Calculated properties

Task: estimate the rVV10 result for rhombohedral SiSTe (space group R-3m, No. 166).
Answer: lowest q = 0 optical phonon frequency ν_opt (minus sign if imaginary) 23.46 1/cm

Q: What does r²SCAN give for hexagonal ZrNiGe (space group P63mc, No. 186)?
A: The heat of formation is -0.8 eV per atom.

Task: estimate the r2SCAN+rVV10 result for orthorhombic SrSn2Se4 (space group I222, No. 23).
Answer: average QTAIM charge of Sr 1.54 e, average QTAIM charge of Sn 1.06 e and average QTAIM charge of Se -0.91 e

Q: What does r2SCAN+rVV10 with HSE06 band edges give for ZnSnAs2(101) (I-42d)/ZnGeAs2(101) (I-42d), lattice match 2 (remark: not checked against measurements)?
A: The valence-band offset (ZnSnAs2 minus ZnGeAs2) is 0.00 eV and the conduction-band offset (ZnSnAs2 minus ZnGeAs2) is -0.38 eV.

Q: What does HISS give for TlSe-type InGaSe2 (space group I4/mcm) (+0.8% uniaxial strain along [110])?
A: The calculated E_gap is 0.4 eV.

Task: estimate the r2SCAN + spin-orbit coupling result for conduction electrons in tetragonal HoBi2O4Cl (space group P4/mmm, No. 123).
Answer: (S²σ/τ)_max at T = 300 K 2.4 ×10¹⁰ W/(m K² s), (S²σ/τ)_max at T = 600 K 6.6 ×10¹⁰ W/(m K² s) and (S²σ/τ)_max at T = 900 K 12 ×10¹⁰ W/(m K² s)

Task: estimate the r²SCAN result for tetragonal NiCo2GeSi2 (space group P4mm, No. 99) (fixed RuCo2GeSi2 cell).
Answer: magnetization M 0.3 μB/atom

Q: What does r²SCAN give for the (101) surface of Nd2Ni2Al (space group Immm) (ending in Al over Nd and, on the other side, ending in Nd over 2 Ni)?
A: The mean surface excess energy per unit area is 1.40 J/m2 and the mean direction-averaged surface stress (tensile positive) is 1.1 N/m.

Q: What does r2SCAN+rVV10 give for rhombohedral SrCaAg2Br6 (space group R3, No. 146)?
A: The energy separation between the two highest valence bands is 0.00 eV.

Task: estimate the r²SCAN result for cubic MgIr2Sn (space group Fm-3m, No. 225).
Answer: density of states at the Fermi energy 0.41 per eV per atom

Q: What does r²SCAN give for tetragonal TiTaFeRu (space group P4mm, No. 99)?
A: The mean atomic volume is 14 Å³/atom.

Q: What does r²SCAN give for orthorhombic Ta2VRu3 (space group Cmmm, No. 65)?
A: The average QTAIM charge of Ta is 1.14 e, the average QTAIM charge of V is 1.16 e and the average QTAIM charge of Ru is -1.15 e.